With PBEsol, we obtain for CdCl₃FKRb [No. 44] a volume of the conventional unit cell of 367.5 Å³ and a number of formula units Z of 2.
With PBEsol, we obtain for Ba₃F₂O₅Sc₂ [No. 139] a unit-cell volume of 376.1 Å³ and a number of formula units Z of 2.